Simulation summary

C<sub>4</sub>H<sub>6</sub>Cl<sub>2</sub>N<sub>2</sub>OV in P-1, triclinic; r2SCAN+rVV10; other spins edge below the valence band top 1.56 eV; other spins edge above the conduction band bottom 0.10 eV
Gd5 Mo2 O12 in P1, triclinic; r2SCAN+U; other spins edge below the valence band top 0.65 eV; other spins edge above the conduction band bottom 0.00 eV
K5PuO6 in C2/m; r2SCAN+U; other spins edge below the valence band top 0.05 eV; other spins edge above the conduction band bottom 0.24 eV
K2 Pa2 Te5 in Cmce, orthorhombic; r2SCAN+rVV10; other spins edge below the valence band top 0.50 eV; other spins edge above the conduction band bottom 0.39 eV